Compound	Symmetry	Case	Theory	Result
Ba3Si4P6	P21/m	-	r²SCAN	single-axis rms displacement u_rms (Ba, 0 K) 0.043 Å; single-axis rms displacement u_rms (Si, 0 K) 0.049 Å; single-axis rms displacement u_rms (P, 0 K) 0.053 Å
Hg3S2F2	I213	-	r²SCAN	electric field gradient V_zz at S -3.17 ×10²¹ V/m²; electric field gradient asymmetry η at the sulfur nucleus 0.00; magnitude of C_Q(S) 5.31 MHz; max. NQR freq. (S) 2.66 MHz; electric field gradient V_zz at F -1.91 ×10²¹ V/m²; electric field gradient asymmetry η at the fluorine nucleus 0.00
Bi₃B₅O₁₂	No. 62	Ce dopant on a Bi site, site 8d at 0.01 0.51 0.6	r2SCAN+rVV10 with HSE06 band edges	no-phonon line energy for electron trapping by the defect in charge state +1 2.62 eV; reorganization energy for electron capture by the q = +1 defect 1.00 eV; mean phonon energy of the q → q − 1 electron-capture transition with q = +1 70 meV; HR factor S, lower limit (e⁻ capture, charge state +1) 14.4; classical activation energy for non-radiative electron capture by a centre of charge +1 0.65 eV; peak photon energy emitted if electron capture by the +1 charge state is radiative 1.62 eV
Ba₂Ag₃In₂	Cmcm	-	r²SCAN	Bader volume averaged over Ba sites 29.1 Å³; Bader volume averaged over Ag sites 29.2 Å³; Bader volume averaged over In sites 28.2 Å³
Ba3WN4	Pbca	-	r²SCAN	mean free path above which phonons carry half of the heat at 300 K (Boltzmann transport, r²SCAN) 34.4 nm; four-phonon scattering rate of heat-carrying phonons normalized to their total rate at 300 K (Boltzmann equation, r2SCAN functional) 7.8 %
Co₂NiPtAl₄	R3̄m	-	r²SCAN	electron occupation of the 3d subshell per cobalt atom 8.0; barycentre of the filled part of the Co 3d band referenced to the Fermi energy -2.26 eV; electron occupation of the 3d subshell per nickel atom 8.9; barycentre of the filled part of the Ni 3d band referenced to the Fermi energy -2.66 eV; electron occupation of the 5d subshell per platinum atom 9.0; barycentre of the filled part of the Pt 5d band referenced to the Fermi energy -4.97 eV
Ba₃NiRuSbO₉	P3̄m1	-	r2SCAN+U	mean net atomic charge of Ba from Bader analysis 1.61 e; mean net atomic charge of Ni from Bader analysis 1.41 e; mean net atomic charge of Ru from Bader analysis 2.00 e; mean net atomic charge of Sb from Bader analysis 2.97 e; mean net atomic charge of O from Bader analysis -1.25 e
Pt₄CuAl₃	P2/m	-	GGA-PBEsol	mean atomic volume 14.0 Å3/atom
AgAuGaAlTe₄	I4̄	-	r²SCAN	formation energy from the elements -0.32 eV atom⁻¹
AgZn2AlTe4	I-42m	-	DD-RSH-CAM with spin-orbit coupling	calculated excess of the smallest direct bandgap over the fundamental bandgap at the DD-RSH-CAM level 0.00 eV
La4CuO7	C2/m	-	r²SCAN	average linear thermal expansion coefficient at 1000 K 13.2 ppm/K
cubic CuBr (100)/cubic GaP (100) interface, coincidence cell 2	-	-	r2SCAN+rVV10	minimum film–substrate interatomic distance 2.16 Å